Calculated properties

## HgLi₂GeF₈ (space group C2/m, #12)
DFT-r2SCAN results
electric field gradient Vzz at Li: 0.076 ×10²¹ V/m²
magnitude of CQ(Li): 0.073 MHz
highest Li NQR frequency: 0.038 MHz
electric field gradient Vzz at Ge: -4.81 ×10²¹ V/m²
electric field gradient asymmetry η at the germanium nucleus: 0.05

## Al₃GaAs₄ (space group P4̄3m, #215)
DFT-r2SCAN results
electric field gradient Vzz at Ga: 0.00 ×10²¹ V/m²
electric field gradient Vzz at Al: -0.035 ×10²¹ V/m²
electric field gradient asymmetry η at the aluminum nucleus: 0.00
magnitude of CQ(Al): 0.124 MHz
highest Al NQR frequency: 0.037 MHz
electric field gradient Vzz at As: 5.04 ×10²¹ V/m²

## PbCdK₂ (space group Cmcm, #63)
DFT-r2SCAN results
electric field gradient Vzz at Pb: -14.8 ×10²¹ V/m²
electric field gradient asymmetry η at the lead nucleus: 1

## Ag₄ZrY₅ (space group P4/mmm, #123)
DFT-r2SCAN results
electric field gradient Vzz at Zr: 3.46 ×10²¹ V/m²
electric field gradient asymmetry η at the zirconium nucleus: 0.00
magnitude of CQ(Zr): 14.7 MHz
highest Zr NQR frequency: 4.42 MHz

## Co6Ga5Al (space group Cmmm)
DFT-r2SCAN results
electric field gradient Vzz at Al: 0.20 ×10²¹ V/m²
electric field gradient asymmetry η at the aluminum nucleus: 0.48
magnitude of CQ(Al): 0.719 MHz
highest Al NQR frequency: 0.207 MHz

## LaRhIrSnP (space group P4/nmm)
DFT-r2SCAN results
electric field gradient Vzz at Sn: -3.57 ×10²¹ V/m²
electric field gradient asymmetry η at the tin nucleus: 0.00
electric field gradient Vzz at P: -2.96 ×10²¹ V/m²
electric field gradient asymmetry η at the phosphorus nucleus: 0.00

## Fe₃MnTa₂ (space group P6₃/mmc, #194)
DFT-r2SCAN results
electric field gradient Vzz at Ta: 3.59 ×10²¹ V/m²
electric field gradient asymmetry η at the tantalum nucleus: 0.00
magnitude of CQ(Ta): 275 MHz
highest Ta NQR frequency: 58.9 MHz
electric field gradient Vzz at Mn: -1.31 ×10²¹ V/m²
electric field gradient asymmetry η at the manganese nucleus: 0.00

## Zr₂PdSe₆ (space group C2/m, #12)
r2SCAN+rVV10 results
electric field gradient Vzz at Zr: 5.17 ×10²¹ V/m²
electric field gradient asymmetry η at the zirconium nucleus: 0.36
magnitude of CQ(Zr): 22.0 MHz
highest Zr NQR frequency: 6.44 MHz

## C₄H₂OS₄ (space group P2₁/c, #14)
r2SCAN+rVV10 results
electric field gradient Vzz at O: -11.8 ×10²¹ V/m²
electric field gradient asymmetry η at the oxygen nucleus: 0.29
magnitude of CQ(O): 7.32 MHz
highest O NQR frequency: 2.16 MHz

## LaYCu2O2Se2 (space group P4mm)
DFT-r2SCAN results
electric field gradient Vzz at La: 4.43 ×10²¹ V/m²
electric field gradient asymmetry η at the lanthanum nucleus: 0.00
magnitude of CQ(La): 22.1 MHz
highest La NQR frequency: 4.73 MHz
electric field gradient Vzz at Y: 9.44 ×10²¹ V/m²
electric field gradient asymmetry η at the yttrium nucleus: 0.00

## NpBaLiF₈ (space group P1, #1)
r2SCAN+U results
electric field gradient Vzz at Li: 0.097 ×10²¹ V/m²
electric field gradient asymmetry η at the lithium nucleus: 0.69
magnitude of CQ(Li): 0.094 MHz
highest Li NQR frequency: 0.050 MHz
electric field gradient Vzz at Ba: -7.26 ×10²¹ V/m²
electric field gradient asymmetry η at the barium nucleus: 0.09

## CuIr₂B (space group Cmcm, #63)
DFT-r2SCAN results
electric field gradient Vzz at Cu: -0.74 ×10²¹ V/m²
electric field gradient asymmetry η at the copper nucleus: 0.63
magnitude of CQ(Cu): 3.93 MHz
highest Cu NQR frequency: 2.09 MHz

## Ca2Pt3ZnAl4 (space group P-4m2)
DFT-r2SCAN results
electric field gradient Vzz at Ca: 1.62 ×10²¹ V/m²
electric field gradient asymmetry η at the calcium nucleus: 0.14
magnitude of CQ(Ca): 1.59 MHz
highest Ca NQR frequency: 0.341 MHz
electric field gradient Vzz at Zn: 0.35 ×10²¹ V/m²
electric field gradient asymmetry η at the zinc nucleus: 0.00

## Sc5TiAl4 (space group P4/mmm)
DFT-r2SCAN results
electric field gradient Vzz at Ti: 0.30 ×10²¹ V/m²
electric field gradient asymmetry η at the titanium nucleus: 0.00
magnitude of CQ(Ti): 1.78 MHz
highest Ti NQR frequency: 0.382 MHz

## NpRb₃Ge₂O₈ (space group C2/m, #12)
r2SCAN+U results
electric field gradient Vzz at Ge: -9.11 ×10²¹ V/m²
electric field gradient asymmetry η at the germanium nucleus: 0.35
magnitude of CQ(Ge): 43.2 MHz
highest Ge NQR frequency: 7.12 MHz

## CuPt-ordered GaInP₂ (space group R3m, #160)
DFT-r2SCAN results
electric field gradient Vzz at In: 0.70 ×10²¹ V/m²
electric field gradient asymmetry η at the indium nucleus: 0.00
magnitude of CQ(In): 13.0 MHz
highest In NQR frequency: 2.17 MHz
electric field gradient Vzz at Ga: -1.43 ×10²¹ V/m²
electric field gradient asymmetry η at the gallium nucleus: 0.00